formula; space group; system; method; remark; result
AsCaFMgO₄; C2/c; Mg monovacancy (V_Mg); r2SCAN with HSE06 band edges; -; "(2-/-) CTL above the VBM 2.26 eV; (2-/-) CTL below the CBM 4.06 eV"
orthorhombic CdCu₂GeSe₄; -; substitutional Co on the Cu site (Co_Cu); r2SCAN with HSE06 band edges; -; "(0/+) CTL above the VBM 0.75 eV; (0/+) CTL below the CBM 0.19 eV"
BaAgAs; P63/mmc; Se on As's site; r2SCAN+rVV10 with HSE06 band edges; -; "(0/+) CTL above the VBM 0.69 eV; (0/+) CTL below the CBM 0.00 eV"
Y2O2Te; I4/mmm; F on Te's site; HSE06; -; "(0/+) CTL above the VBM 1.60 eV; (0/+) CTL below the CBM 0.05 eV"
BaPt₂S₃; P4₁2₁2; substitutional F on the S site (F_S), 8b (0.17, 0.26, 0.75); r2SCAN with HSE06 band edges; further charges may be stable; "(-/+) CTL above the VBM 0.92 eV; (-/+) CTL below the CBM 1.15 eV"
BiVO4; Pbcn; V vacancy; HSE06; -; "(5-/-) CTL above the VBM 1.88 eV; (5-/-) CTL below the CBM 1.85 eV"
BaO₃Zr; R3̄c; substitutional Cl on the O site (Cl_O); HSE06; further charges may be stable; "(0/+) CTL above the VBM 4.70 eV; (0/+) CTL below the CBM 0.00 eV"
CaMgGe; Pnma; Mg vacancy; r2SCAN with HSE06 band edges; -; "(-/0) CTL above the VBM 0.01 eV; (-/0) CTL below the CBM 0.28 eV; (2-/-) CTL above the VBM 0.02 eV; (2-/-) CTL below the CBM 0.27 eV"